r2SCAN run on Ba2NpF8 (C2/m, #12) finished: N_v at room temperature = 1.9e+21 per cm³, energy separation to the next valence band of the same spin = 0.10 eV, energy separation between the spin-up and spin-down valence-band maxima = 2.16 eV
r2SCAN+U run on Na3Y2MnO6 (C2/m, #12) finished: N_v at room temperature = 2.4e+20 per cm³, energy separation to the next valence band of the same spin = 1.30 eV, energy separation between the spin-up and spin-down valence-band maxima = 1.37 eV